compound	space group	functional	crystal density [g/cc]	energy above the convex hull of competing phases [meV per atom]	atomization energy per atom [eV/atom]	Fermi-level density of states [per eV per atom]
SrW5Ge3	P-1, No. 2	r²SCAN	11.64	72	6.04	0.36